DFT results

| crystal | symmetry | method | result |
|---|---|---|---|
| BaHfTe3 | P63/mmc | r2SCAN+rVV10 | volume of the conventional unit cell (Z = 2) 341.9 Å³ |
| IrGa4Al intermetallic | I4/mcm, tetragonal | PET-OMat-S (machine-learned potential) | volume of the conventional unit cell (Z = 4) 407.9 Å³; volume per atom 17.00 Å³ |
| ordered Cd0.2Hg0.8Se | Imm2, orthorhombic | PET-OMat-S (machine-learned potential) | volume of the conventional unit cell 612.8 Å³; number of atoms in the cell 20 |
| rubidium copper cobalt oxide RbCuCoO2 | P-421m, tetragonal | r2SCAN+U | volume of the conventional unit cell (Z = 2) 168.1 Å³ |
| magnesium cadmium zinc selenide MgCd2ZnSe4 | I-4, tetragonal | r2SCAN+rVV10 | volume of the conventional unit cell 418.7 Å³; number of atoms in the cell 16 |
| NiCu2AgAl intermetallic | Pm, monoclinic | GGA-PBEsol | volume of the conventional unit cell 130.2 Å³; number of formula units Z 2 |
| Hf3TaO | Pm-3m | HSE | volume of the conventional unit cell (5 atoms) 87.63 Å³ |
| monoclinic Al2Lu4O9 | - | PBE0 | volume of the conventional unit cell 780.0 Å³; number of atoms in the cell 60 |